Simulation summary

With r²SCAN+U+rVV10, we obtain for Ni3Cs8O8 [C2/m] a hull distance of 19 meV per atom and a ρ_calc of 4.65 g cm⁻³.
With r2SCAN, we obtain for AgYFr2F6 [Fm-3m] a hull distance of 0.0 meV per atom, a ρ_calc of 6.26 g cm⁻³ and a SOC-corrected formation energy of -3.186 eV atom⁻¹.
Calculations on C12H12ClNO5 [P21] with r²SCAN+rVV10 yield a hull distance of 249 meV per atom, a cohesive energy of 4.91 eV atom⁻¹ and a ρ_calc of 1.59 g cm⁻³.
With r²SCAN+rVV10, we obtain for Rb2SiBr6 [Fm-3m] a hull distance of 26 meV per atom, a cohesive energy of 3.06 eV atom⁻¹ and a ρ_calc of 4.13 g cm⁻³.